| Formula | Space group | Theory | Result |
|---|---|---|---|
| GaInBP3 | P3m1 | DFT (PBEsol) | unit cell volume (6 atoms) 112.5 Å³ |
| AsAuS | #14 | vdW-DF3-opt2 | volume of the unit cell (12 atoms) 273.6 Å³ |
| Al2CoRh2 | #139 | DFT (PBEsol) | volume of the unit cell 132.3 Å³; number of atoms in the cell 10 |
| Au2B2Ni3 | #12 | DFT (PBEsol) | unit cell volume 151.5 Å³; number of atoms in the cell 14 |